Calculated properties

Calculations on La2Ni2SnSiAs2 (space group P4mm, No. 99) (+0.5% (001) biaxial strain) with PBEsol+DMFT yield a γ of 13.424 mJ/(mol K²).
Calculations on Ti4Ta2C5 (space group C2/m, No. 12) with PBEsol+DMFT yield a γ of 9.03 mJ/(mol K²).
With PBEsol+DMFT, we obtain for Ti2W3 (space group R-3m, No. 166) a γ of 14.710 mJ/(mol K²).
With PBEsol+DMFT, we obtain for RuIrCuAl (space group P4mm, No. 99) a γ of 9.160 mJ/(mol K²).
With PBEsol+DMFT, we obtain for the Ti2TaAl3(010) surface (space group Cmmm, No. 65) (5.9 Å thick) a γ of 17.520 mJ/(mol K²).
With PBEsol+DMFT, we obtain for MoFe4Au (space group F-43m, No. 216) (-2% (001) biaxial strain) a γ of 77.64 mJ/(mol K²).
Calculations on TiMoPt6 (space group P4/mmm, No. 123) with PBEsol+DMFT yield a γ of 33.704 mJ/(mol K²).
Calculations on the Nb8Ir(001) surface (space group Fmmm, No. 69) (13.7 Å thick) with PBEsol+DMFT yield a γ of 18.693 mJ/(mol K²).
With PBEsol+DMFT, we obtain for Ti3InO (space group Cmcm, No. 63) (P = 9 GPa) a γ of 8.975 mJ/(mol K²).
Calculations on Hf2MnFe3 (space group R-3m) with PBEsol+DMFT yield a γ of 36.276 mJ/(mol K²).
With PBEsol+DMFT, we obtain for a slab cut parallel to the (110) plane of RuCo2Al (t ≈ 8 Å, outermost Al atoms replaced with Ga) a γ of 84.56 mJ/(mol K²).
Calculations on the VIr2(001) surface (space group I4_1/amd, No. 141) (5.8 Å thick) with PBEsol+DMFT yield a γ of 13.698 mJ/(mol K²).
Calculations on Fe4CoAl5 (space group P4/mmm, No. 123) with PBEsol+DMFT yield a γ of 48.31 mJ/(mol K²).
With PBEsol+DMFT, we obtain for Ta2Al3Co3 (space group C222, No. 21) a γ of 31.200 mJ/(mol K²).
With PBEsol+DMFT, we obtain for a (0001) film of CrCo3 (about 8 Å thick) a γ of 31.916 mJ/(mol K²).
With PBEsol+DMFT, we obtain for ordered Mo0.5W0.5B2 (space group R3m, No. 160) ((1+1) SL) a γ of 2.340 mJ/(mol K²).